Crystal; Symmetry; System; Theory; Remark; Surface energy σ [J/m2]
CaNi₂P₄; Fddd, no. 70; (010) surface, d_slab = 4.6 Å; DFT-PBEsol; -; 1.07
HfMoSi; Pnma, no. 62; (112) surface; r2SCAN+rVV10; -; 2.73
Mn₃ReO₈; P3̄m1, no. 164; (011̄1) surface; DFT-r2SCAN; -; 0.76
YScO₂S; P3m1, no. 156; (112̄0) surface; DFT-r2SCAN; -; 1.20
In₂Te; P3̄m1, no. 164; (0001) surface, In termination above Te; r2SCAN+rVV10; -; 0.46
Zr2CoGe2; C2/m; (311) surface; DFT-r2SCAN; perhaps lowered by a distortion; 1.88
LuVO3; Pnma; (100) surface, 8.3 Å film; DFT-r2SCAN; -; 1.59
ordered NiSn₀.₂₅Ge₀.₇₅; P2₁/m, no. 11; (103̄) surface, nonmagnetic calculation; DFT-r2SCAN; -; 1.37
HfCo2B2; I4/mmm; (105) surface, no spin; DFT-r2SCAN; -; 3.07
magnesium gallium sulfide (MgGa₂S₄); I4̄, no. 82; (211) surface; DFT-r2SCAN; -; 0.60
Th₇Te₁₂; P6̄, no. 174; (101̄0) surface; r2SCAN+rVV10; -; 0.61
CaMgSb; I4/mmm, no. 139; (100) surface, d_slab = 8.8 Å; MS-PBEl; doubtful: it includes the strain energy of another functional's geometry; 0.76
In2BiAs2; P-6m2; (10-10) surface; r2SCAN+rVV10; perhaps lowered by a distortion; 0.47
Pr₃AsSe₂; Immm, no. 71; (103) surface; DFT-r2SCAN; -; 0.61
Ag₂CuSnSe₄; I4̄, no. 82; (100) surface, d_slab = 14.7 Å; DFT-PBEsol; -; 0.50
HoFe₂Ge₂; I4/mmm, no. 139; (001) surface, a half-occupied layer of Ho termination above Ge; DFT-r2SCAN; -; 1.64
Fe₂Co₃Ni₂; R3m, no. 160; (112̄0) surface, d_slab = 4.9 Å; EAM (force field); -; 2.06
α-VIr; -; (100) surface, d_slab = 5.8 Å; HSE12s; doubtful: it includes the strain energy of another functional's geometry; 3.54
KNbMoO₆; Cc, no. 9; (010) surface; r2SCAN+rVV10; -; 1.01
TiCo5Al4; P4/mmm; (101) surface, 8.4 Å film; DFT-r2SCAN; doubtful; 2.68
CuV2O6; P-1; (011) surface; r2SCAN+U; -; 0.52
Na₃LuF₆; Ia3̄, no. 206; (111) surface; DFT-r2SCAN; -; 0.42
Sr₃NF₃; Pm3̄m, no. 221; (210) surface, a half-occupied layer of SrF₂ termination above Sr₂NF; DFT-r2SCAN; -; 0.78
Ti₂NbIn; P4/mmm, no. 123; (110) surface, d_slab = 7.1 Å; MACE-MPA-0 (machine-learned potential); -; 1.58